Pb₃S₂Te (space group No. 186) was studied in DFT (r2SCAN), where its cell volume V (Z = 2) equals 449.4 Å³ and its volume per atom equals 37.45 Å³.

Sr₃S₂Se (space group No. 164) was studied in PET-OMat-S (machine-learned potential), where its cell volume V (Z = 1) equals 173.9 Å³.

Within optPBE-vdW, Ti₂RhZn (space group No. 225) is found to have a cell volume V of 246.9 Å³ and a number of atoms in the cell of 16.

Within r2SCAN+U, Nd₈Ni₄O₁₇ (space group No. 141) is found to have a cell volume V of 1452 Å³ and a number of atoms in the cell of 116.